Computed values

La2Ni2Ge (Immm)
functional: r²SCAN
volume of the unit cell (10 atoms): 201.8 Å³
volume per atom: 20.18 Å³